Computed values

Within PET-OMat-S (machine-learned potential), Sc2AsSe (P63/mmc) is found to have a cell volume per atom of 20.8 Å³/atom.